## Na<sub>2</sub>Ni(SeO<sub>4</sub>)<sub>2</sub>·2H<sub>2</sub>O (space group P-1)
r²SCAN+U results
mean field temperature: 3.9 K
Curie Weiss temperature: -4.0 K
magnon bandwidth: 1.1 meV
fastest magnon speed: 0.83 km/s
slowest magnon speed: 0.04 km/s